First-principles data

## rhombohedral BaTiO3 (R3m), holes
PBEsol on HSE06 bands + SOC results
remark: At their thermal speed the carriers would travel less than 0.5 nm between collisions, so transport in bands, which the calculation assumes, doesn't hold
conductivity effective mass at room temperature: 2.1 m_e
DOS effective mass including valley degeneracy at room temperature: 4.8 m_e
effective density of states (300 K): 27 ×10¹⁹ per cm³
calculated Seebeck coefficient S at room temperature and 1 × 10¹⁸ cm⁻³: 720 μV/K
optical permittivity ε$_{opt}$: 4.90
static relative permittivity: 41.6